Computed values

compound, space group, functional, result
C9H8Br2O3, P21, r²SCAN+rVV10 shifted to the HSE06 gap, refractive index for 589 nm light polarised parallel to the a-axis 1.65; refractive index along c* at a wavelength of 589 nm 1.82; index of refraction along b at a wavelength of 589 nm 2.04
YPb3 on diamond(110), -, r²SCAN, interfacial energy 3.75 J m⁻²